DFT results

| compound | space group | functional | remark | result |
|---|---|---|---|---|
| TlNpI6 | C2/m | r2SCAN+rVV10 | - | cell volume (16 atoms) 712.0 Å³ |
| cubic BaHfO6ScSr | F-43m | HSE06 | - | cell volume (Z = 4) 570.4 Å³ |
| cubic HfIrMoZr | F-43m | r2SCAN+SOC | - | cell volume 282.6 Å³; number of formula units Z 4 |
| monoclinic Cu2Pd7Rb6S12 | P2/m | r2SCAN+rVV10 | - | cell volume (54 atoms) 1287 Å³ |
| Y6C2PTe3 | C2/m | r2SCAN | - | cell volume (24 atoms) 566.2 Å³ |
| cubic IrPt | Pm-3m | PBEsol | - | cell volume (2 atoms) 29.70 Å³ |
| ilmenite-type LiNbO3 | R-3 | PBEsol | - | cell volume (hexagonal axes) 330.6 Å³; number of formula units Z 6 |
| monoclinic Au3In3S3SeTe2 | Cm | r2SCAN | doubtful: this method may have relaxed the cell to another structure than the given one | cell volume (24 atoms) 694.0 Å³ |
| hexagonal Sb4Si3 | P63/m | HSE06 | - | cell volume (Z = 2) 445.9 Å³ |
| cubic EuHfO6SnSr | F-43m | PBE | - | cell volume (Z = 4) 559.4 Å³; volume per atom 13.99 Å³ |
| hexagonal AgAsSr | P63/mmc | r2SCAN | - | cell volume 149.4 Å³; number of formula units Z 2 |
| tetragonal Co2RuTa | I4/mmm | r2SCAN | - | cell volume 101.6 Å³; number of atoms in the cell 8 |
| orthorhombic MgS2Zn | Pna21 | r2SCAN | - | cell volume 337.9 Å³; number of atoms in the cell 16; volume per atom 21.12 Å³ |
| YScCSe | P63mc | r2SCAN | - | cell volume (Z = 2) 146.7 Å³; volume per atom 18.34 Å³ |
| monoclinic Bi3Fe2GaO9 | Cc | r2SCAN+U | - | cell volume 745.2 Å³; number of atoms in the cell 60 |
| orthorhombic Al2GaN4Sc | Pmm2 | GAM | - | cell volume 95.83 Å³; number of formula units Z 1 |
| monoclinic GeLi2Se3 | Cm | r2SCAN | - | cell volume (Z = 4) 576.5 Å³; volume per atom 24.02 Å³ |
| tetragonal Al6Au2Ba2Si3 | I4mm | r2SCAN | - | cell volume 539.5 Å³; number of formula units Z 2 |
| tetragonal As2Cd2K | I4/mmm | PBEsol | - | cell volume (10 atoms) 245.5 Å³ |
| ZnHgSe2 | P3m1 | SevenNet-l3i5 (machine-learned potential) | - | cell volume (8 atoms) 217.7 Å³ |
| monoclinic AlAs4GaIn2 | Pm | SevenNet-0 (machine-learned potential) | - | cell volume 213.1 Å³; number of formula units Z 1 |
| monoclinic HfO6Sr2Ti | Pc | r2SCAN | - | cell volume 257.0 Å³; number of atoms in the cell 20 |
| orthorhombic MoSe4V | Cmmm | PBE | - | cell volume (12 atoms) 253.9 Å³ |
| TaTiW2 | Fm-3m | mBEEF | - | cell volume (16 atoms) 253.7 Å³ |
| MgBi2O6 | Cmmm | PBEsol | - | cell volume 467.4 Å³; number of formula units Z 4; volume per atom 12.98 Å³ |
| cubic Ni3Si | Pm-3m | r2SCAN | - | cell volume (4 atoms) 41.52 Å³ |
| tetragonal Se4SnZn2 | I-42m | HSE06 | - | cell volume 367.5 Å³; number of atoms in the cell 14; volume per atom 26.25 Å³ |
| hexagonal AlLuO3 | P63/mmc | PBE+D3(BJ) | - | cell volume 114.7 Å³; number of atoms in the cell 10; volume per atom 11.47 Å³ |
| tetragonal Cu2FeMnS4 | I-4 | r2SCAN | - | cell volume (Z = 2) 295.4 Å³; volume per atom 18.46 Å³ |
| rhombohedral Ba4IPt2 | R-3m | r2SCAN+rVV10 | - | cell volume (hexagonal axes, Z = 3) 852.4 Å³ |
| monoclinic Hf2S5SeTi | Cm | r2SCAN+D3(BJ) | - | cell volume (18 atoms) 392.5 Å³ |
| monoclinic AlInZr4 | Pm | PBEsol | - | cell volume (6 atoms) 124.9 Å³; volume per atom 20.82 Å³ |